DFT results

Q: What does PBEsol give for triclinic YInGa2Al2N6 [P1]?
A: The volume of the conventional unit cell (Z = 1) is 149.8 Å³.

Task: estimate the r2SCAN result for monoclinic Pt3Zn10 [Cm].
Answer: volume of the conventional unit cell (52 atoms) 744.6 Å³ and volume per atom 14.32 Å³

Q: What does r2SCAN give for tetragonal HfV2N [P4/nmm]?
A: The volume of the conventional unit cell is 101.9 Å³ and the number of atoms in the cell is 8.

Task: estimate the LDA result for trigonal CsKPF6 [P3m1] (remark: doubtful: it relaxed to a cell whose proportions differ from the given one's by over 8%).
Answer: volume of the conventional unit cell (9 atoms) 133.2 Å³

Q: What does r2SCAN+SOC give for monoclinic BaIn3Bi2 [C2/m]?
A: The volume of the conventional unit cell is 795.3 Å³ and the number of atoms in the cell is 24.

Task: estimate the PBEsol result for orthorhombic MgZn2Cd4O7 [Imm2].
Answer: volume of the conventional unit cell 394.5 Å³ and number of formula units Z 2

Q: What does r2SCAN give for trigonal lutetium oxysulfide [P-3m1]?
A: The volume of the conventional unit cell is 77.45 Å³ and the number of formula units Z is 1.

Q: What does r2SCAN+U give for Sr2CoRhO5 [Cmc21]?
A: The volume of the conventional unit cell is 462.2 Å³, the number of atoms in the cell is 36 and the volume per atom is 12.84 Å³.

Task: estimate the r2SCAN result for β-LiAl [Fd-3m].
Answer: volume of the conventional unit cell 255.4 Å³ and number of formula units Z 8

Task: estimate the PET-MAD-S 1.6 (machine-learned potential) result for monoclinic Cs2Ge2BrCl5 [Cm].
Answer: volume of the conventional unit cell 633.8 Å³ and number of formula units Z 2

Task: estimate the PET-MAD-S 1.6 (machine-learned potential) result for hexagonal Ti3ZnC2 [P6_3/mmc].
Answer: volume of the conventional unit cell 149.5 Å³ and number of formula units Z 2

Task: estimate the MACE-MPA-0 (machine-learned potential) result for trigonal Ba3Zr2PbO9 [P-3m1].
Answer: volume of the conventional unit cell (Z = 1) 236.2 Å³

Q: What does r2SCAN give for orthorhombic BaSrZrTiO6 [Pmmm]?
A: The volume of the conventional unit cell is 134.7 Å³ and the number of formula units Z is 1.

Task: estimate the PBEsol result for hexagonal TiMnPb [P6_3/mmc] (remark: doubtful).
Answer: volume of the conventional unit cell 103.1 Å³ and number of formula units Z 2

Q: What does PET-OMat-S (machine-learned potential) give for tetragonal cesium tellurate [I4/mmm]?
A: The volume of the conventional unit cell (Z = 2) is 269.5 Å³ and the volume per atom is 19.25 Å³.

Q: What does PBE give for layered perovskite cesium antimony bromide?
A: The volume of the conventional unit cell (14 atoms) is 572.6 Å³.

Task: estimate the r2SCAN result for rhombohedral LiBrF6 [R-3m].
Answer: volume of the conventional unit cell (hexagonal axes, 24 atoms) 383.1 Å³ and volume per atom 15.96 Å³

Q: What does rVV10 give for Hf2NbSe2Te4 [P3m1]?
A: The volume of the conventional unit cell (9 atoms) is 253.7 Å³.

Q: What does PBEsol give for rhombohedral Nb2Os3Sn2 [R3m]?
A: The volume of the conventional unit cell (hexagonal axes) is 368.9 Å³ and the number of atoms in the cell is 21.

Q: What does r2SCAN give for orthorhombic UOsB4 [Cmmm]?
A: The volume of the conventional unit cell is 242.0 Å³ and the number of atoms in the cell is 24.

Task: estimate the r2SCAN+rVV10 result for CaCN2 [P63/mmc].
Answer: volume of the conventional unit cell (8 atoms) 114.5 Å³ and volume per atom 14.31 Å³

Task: estimate the r2SCAN result for Mn2Au5 [C2/m].
Answer: volume of the conventional unit cell (14 atoms) 235.8 Å³

Q: What does r2SCAN give for orthorhombic In5Sn3 [Cmcm]?
A: The volume of the conventional unit cell is 1024 Å³ and the number of formula units Z is 4.

Q: What does r2SCAN give for tetragonal Pd4As [P-42_1c]?
A: The volume of the conventional unit cell is 154.8 Å³ and the number of formula units Z is 2.